Task: estimate the HSE06 result for the (10-14) surface plane of sodium indate [R-3m] (O termination above NaIn, from the bulk band edges).
Answer: VBM depth below vacuum 6.12 eV